Calculated properties

Crystal, Space group, Functional, Remark, Result
KPb2BiSe2S2, C2/m, r²SCAN+rVV10, -, magnetic moment per formula unit 0.00 μB
Cu6ZnFe2Sn3S12, I-4, r2SCAN, -, magnetic moment per formula unit 0.00 μB
NaRbCsP, F-43m, r²SCAN+rVV10, -, magnetic moment 0.00 μB/formula unit
Ru3Cd2O8, C2/m, r2SCAN, other calculations of this phase find no net moment, total spin moment 4.00 μB per formula unit
PbIn2Eu, P4/mmm, r2SCAN, -, magnetic moment 0.00 μB/formula unit
NiCu2KF7, C2/c, r2SCAN, -, net moment per formula unit 0.01 μB
InIr2U2, P4/mbm, r2SCAN, other calculations of this phase find no net moment, magnetic moment per formula unit 3.86 μB
Li4CoY5, P4/mmm, r2SCAN, another spin order may be lower, total magnetic moment 1.47 μB per formula unit
V2MnO4, Fd-3m, r2SCAN, not the ground state, magnetic moment 9.00 μB per formula unit
NbCrSe4, Cmmm, PBEsol, another spin order may be lower, magnetic moment 2.63 μB/formula unit
Ga2FeHf6, P-62m, r2SCAN, -, magnetic moment 0.00 μB/formula unit
GdPtAs, P-6m2, r2SCAN, -, total spin moment 7.18 μB per formula unit